Calculated properties

formula  space group  theory  result
ordered Si0.5Sn0.5  P6_3mc  r2SCAN+D3(BJ)  conventional cell volume (4 atoms) 107.5 Å³
Ta3NbRh4In2  Amm2  PET-OMat-S (machine-learned potential)  conventional cell volume 344.6 Å³; number of formula units Z 2; volume per atom 17.23 Å³
ε-FeSi-type NiSi  -  PET-MAD-S 1.6 (machine-learned potential)  conventional cell volume 89.35 Å³; number of formula units Z 4
VRh3  Pm-3m  SCAN  conventional cell volume (4 atoms) 53.12 Å³; volume per atom 13.28 Å³
Pb3CdTe4  Imma  GFN1-xTB (tight binding)  conventional cell volume (Z = 4) 956.5 Å³
KLiVF6  F-43m  GGA-PBE  conventional cell volume 511.2 Å³; number of formula units Z 4
KMgAgTe2  I-4m2  GGA-PBEsol  conventional cell volume (10 atoms) 297.3 Å³
Ti2VB6  P6/mmm  GGA-PBE  conventional cell volume 74.79 Å³; number of atoms in the cell 9
HgMoNiIr  I4/mmm  SG4  conventional cell volume (Z = 4) 238.1 Å³
NbN  I4_1md  PET-OMat-S (machine-learned potential)  conventional cell volume (Z = 4) 88.97 Å³
L12 Ni3Pt  -  r2SCAN+rVV10  conventional cell volume (Z = 1) 47.01 Å³
BiMoN2  R-3m  r²SCAN  conventional cell volume (hexagonal axes, Z = 3) 167.0 Å³; volume per atom 13.92 Å³